First-principles data

DFT (r2SCAN) gives HfNb2C2 [R-3m] a computed band gap of 0.0 eV.
DFT (r2SCAN) predicts that YPt2In [Amm2] has a R at λ = 450 nm of 51 %, a R at λ = 550 nm of 53 %, a R at λ = 633 nm of 60 % and a R at λ = 650 nm of 61 %.
r2SCAN+rVV10 predicts that NiTeSe [Cm] has a layer exfoliation energy of 32.9 meV Å⁻², an E_exf of 128 meV per atom, a N(EF) of the monolayer of 0.57 per eV per atom, a ΔV_vac across the monolayer of 0.87 eV and a layer thickness z_max − z_min from atomic coordinates of 2.63 Å.
DFT (r2SCAN) gives Ca₃GaN₃ [P6₃/m] (absolute temperature 300 K) a lattice contribution to the thermal conductivity of 7.6 W/(m K), a lattice thermal conductivity κ_pure of isotopically pure material of 7.6 W/(m K), a lattice thermal conductivity at a grain size of 100 nm of 4.5 W/(m K), a thermal diffusivity α (lattice only) of 3.6 mm²/s, a constant-volume volumetric heat capacity ρc_v of 2.12 MJ/(m³ K) and a Cv-weighted anharmonic phonon linewidth as % of frequency of 1.5.
HSE06+SOC predicts that hole carriers in lithia (Li₂O) [Pnma] has a maximum power factor divided by relaxation time at 300 K of 21 ×10¹⁰ W/(m K² s), a maximum power factor divided by relaxation time at 600 K of 48 ×10¹⁰ W/(m K² s) and a maximum power factor divided by relaxation time at 900 K of 67 ×10¹⁰ W/(m K² s).
r2SCAN with HSE06 band edges predicts that a vacancy on the Ga sublattice in iron trigallide (FeGa₃) [P4₂/mnm] (Wyckoff position 4c at (0, 0.5, 0)) has a ZPL (e⁻ capture at q = +3) of 0.59 eV, a lattice reorganization energy λ (e⁻ capture, initial q = +3) of 0.08 eV, a luminescence band maximum for radiative capture of an electron by the defect with charge +3 of 0.51 eV and an emission FWHM at 300 K for electron capture in charge state +3 of 0.15 eV.
DFT (r2SCAN) gives ZrNbAs [I4/mmm] ((001) biaxial strain, ε = +1.6%) a unit-cell parameter a of 3.968 Å, a unit-cell parameter c of 14.38 Å, a ρ_calc of 7.600 g/cm^3, a nearest-neighbor distance averaged over all atoms of 2.774 Å, a smallest first-neighbour distance of niobium of 2.791 Å and a longest Nb bond length in the first coordination shell of 2.806 Å.
DFT (r2SCAN) predicts that AgO₂ [Pa3̄] has an average volume per atom of 11 Å³/atom.
DFT (r2SCAN) gives CsRb(NO3)2 [C2/c] a closest N–O contact distance of 1.25 Å, a closest Rb–O contact distance of 2.88 Å and a closest Cs–O contact distance of 3.15 Å.
DFT (r2SCAN) predicts that MgCuAu₂ [P4/mmm] has an intraband plasma frequency of 7.86 eV, an RMS Fermi velocity of 11.9 ×10⁵ m/s, a resistivity–mean free path product (ρλ) of 9.91 ×10⁻¹⁶ Ω m², a smallest principal plasma frequency of 7.70 eV, a maximum Drude plasma frequency of 8.18 eV and a ρλ along the most favorable axis of 9.40 ×10⁻¹⁶ Ω m².
r2SCAN+SOC gives hole carriers in BaAuSeF [Cmme] a maximum power factor divided by relaxation time at 300 K of 5.7 ×10¹⁰ W/(m K² s), a maximum power factor divided by relaxation time at 600 K of 12 ×10¹⁰ W/(m K² s) and a maximum power factor divided by relaxation time at 900 K of 21 ×10¹⁰ W/(m K² s).
MACE-MPA-0 (machine-learned potential) predicts that CuCoS₂ [P6₃/mmc] (remark: without LO-TO splitting) has a highest optical phonon frequency at Γ of 379 cm^-1.
hybrid DFT (HSE06) predicts that the vacancy–C complex (V_Ga–C_N) in α-gallium(III) nitride (remark: C_N–v_Ga(+2) can rearrange into a lower defect; C_N–v_Ga can rearrange into a lower defect) has a net spin magnetic moment ms at defect charge +2 of 0 μB.
DFT (LDA) predicts that VZnBr₄ [C2/m] (remark: not the ground state) has a magnetic moment per atom of 0.5 μ_B/atom.
DFT (r2SCAN) gives Sr4IrSn8 [Pmm2] a worst-axis resistivity scaling figure of merit ρ0 × λ of 160 ×10⁻¹⁶ Ω m².
DFT (r2SCAN) gives MoSeI [F4̄3m] a computed smallest valence-to-conduction band separation at the same k-point of 1.17 eV and a computed band gap in the presence of spin-orbit coupling of 1.08 eV.
DFT (r2SCAN) gives TiMo₅Si₂(100) surface [P4̄m2] (TiMoSi-terminated, with Mo beneath) a work function φ of 4.2 eV.
r2SCAN with HSE06 band edges gives a Zr dopant on a Sc site in Y₃ScO₆ [Cmc2₁] a PL band width W(300 K) for hole capture by the 0 state of 0.67 eV.
DFT (r2SCAN) predicts that CrFeB2 [Amm2] has a magnetic moment per atom of 0.7 μ_B/atom.
DFT (r2SCAN) gives BaO₃ [Aea2] (absolute temperature 300 K) a median phonon group velocity (heat-carrying modes) of 2.0 km s⁻¹.
DFT (r2SCAN) predicts that Y2Mg3Au4 [P-3m1] has a width of the energy range where the principal components of Re ε differ in sign of 0.00 eV and an average interband ε₂ between 800 and 2500 nm of 43.
DFT (PBEsol) gives CaHfPt₂Al [I4̄m2] a ΔEf of -0.9 eV per atom.
DFT (r2SCAN) gives Ba2PtSn [P21/m] an average volume per atom of 35 Å³/atom.
r2SCAN+rVV10 gives the (001) surface of CoMnS2 [P-4m2] (ending in S over CoMn) a Co magnetic moment (topmost sites, within atomic spheres) of 2.04 μB and a Mn magnetic moment (topmost sites, within atomic spheres) of 3.83 μB.
DFT (r2SCAN) gives Ir₃Zn [Imm2] a R at λ = 450 nm of 63 %, a R at λ = 550 nm of 62 %, a R at λ = 633 nm of 66 % and a R at λ = 650 nm of 66 %.
DFT (r2SCAN) predicts that Pd₁₂Cu₆Au [R3̄] has a DOS at EF of 1.05 per eV per atom.
r2SCAN+rVV10 gives BaGa₂I₈ [C2/m] an energy above the ground-state hull of 38 meV per atom, a crystal binding energy relative to isolated atoms of 2.75 eV per atom, a ρ_calc of 4.48 g/cm^3 and an E_form (SOC) of -0.926 eV per atom.
r2SCAN+rVV10 gives UO₂(NO₃)₂·6H₂O [Cmc2₁] a mh* along c of 23 m0 and a b-axis hole effective mass of 50 m0.
r2SCAN+rVV10 gives non-crystalline (Ta₂O₅)₀.₄₁₈(BaO)₀.₃₂₆(SiO₂)₀.₂₅₅ (remark: a learned potential made the glass) an ion-clamped dielectric constant of 3.62 and a relative permittivity εr (static) of 14.8.
hybrid DFT (HSE06) predicts that Cs₃AgSe₂ [R3̄c] has a computed smallest valence-to-conduction band separation at the same k-point of 2.78 eV and a computed band gap in the presence of spin-orbit coupling of 2.70 eV.
r2SCAN+rVV10 gives RhGe₂Te₂Se₂ [C2/m] a mean atoms-in-molecules (AIM) basin volume for Rh of 17.8 Å3, a mean atoms-in-molecules (AIM) basin volume for Ge of 17.6 Å3, a mean atoms-in-molecules (AIM) basin volume for Te of 29.4 Å3 and a mean atoms-in-molecules (AIM) basin volume for Se of 28.3 Å3.
DFT (r2SCAN) gives Ca₂AuSi₂ [C2/m] a computed band gap in the presence of spin-orbit coupling of 0.00 eV.